eta-Ta2N3 [Pnma], electrons by HSE06+SOC => 900 K Seebeck coefficient when doped to 1e+18 carriers per cubic centimeter 16 uV/K, 900 K Seebeck coefficient when doped to 1e+19 carriers per cubic centimeter 16 uV/K, 900 K Seebeck coefficient when doped to 1e+20 carriers per cubic centimeter 17 uV/K, 900 K Seebeck coefficient when doped to 1e+21 carriers per cubic centimeter 20 uV/K